Calculated properties

When C1 Cd1 F1 Na1 O3 [P6̄m2, hexagonal] is calculated with r2SCAN+D4, the unit cell volume is 91.09 Å³ and the number of atoms in the cell is 7. We ran DFT-r2SCAN on O6 Ru1 Sr2 Ta1 [P2₁/c, monoclinic] and found that its unit cell volume is 252.0 Å³, its number of formula units Z is 2 and its volume per atom is 12.60 Å³. When Ca1 Sb2 Zn2 [P3̄m1, trigonal] is calculated with r2SCAN+D4, the cell volume (5 atoms) is 125.6 Å³. We ran DFT-r2SCAN on Hf2 O8 Ti1 V1 [C2/m, monoclinic] and found that its volume of the conventional unit cell (24 atoms) is 270.6 Å³ and its volume per atom is 11.28 Å³. We ran PET-OMat-S (machine-learned potential) on Al2 As3 In4 Sb3 [P3m1, trigonal] and found that its volume of the unit cell (12 atoms) is 370.8 Å³. When Co1 O6 Pb2 Te1 [Fm3̄m, cubic] is calculated with DFT-PBE (remark: not the ground state), the volume of the conventional unit cell (Z = 4) is 524.5 Å³. We ran SevenNet-l3i5 (machine-learned potential) on Hf2 Nb1 O6 [P3̄m1, trigonal] and found that its unit cell volume is 97.54 Å³ and its number of formula units Z is 1. When rhombohedral bismuth triiodide is calculated with revPBE+D3, the unit cell volume (hexagonal axes) is 983.5 Å³ and the number of atoms in the cell is 24. When Al4 Cu2 Rh1 [C2/m, monoclinic] is calculated with DFT-r2SCAN, the volume of the unit cell (14 atoms) is 193.0 Å³ and the volume per atom is 13.79 Å³. When Al1 Mo5 Nb4 [P4/mmm, tetragonal] is calculated with DFT-r2SCAN, the unit-cell volume is 164.8 Å³ and the number of formula units Z is 1. When Cl6 Cs1 Ge1 Sb1 [P312, trigonal] is calculated with DFT-r2SCAN, the unit-cell volume (9 atoms) is 322.5 Å³. When Mo2Al [I4/mcm] is calculated with rev-vdW-DF2, the unit cell volume (Z = 4) is 184.0 Å³. We ran DFT-PBEsol on Ag1 Ba1 Cu2 In1 [I4mm, tetragonal] and found that its volume of the unit cell (10 atoms) is 222.9 Å³. When AgGaSe2 [P3m1] is calculated with PET-OMat-S (machine-learned potential), the volume of the unit cell (4 atoms) is 106.0 Å³. When RhCu2Al [F-43m] is calculated with DFT-r2SCAN, the volume of the unit cell (Z = 4) is 201.3 Å³ and the volume per atom is 12.58 Å³. When Be2 Ge1 P4 Sn1 [I4̄, tetragonal] is calculated with DFT-PBEsol, the cell volume (16 atoms) is 295.5 Å³.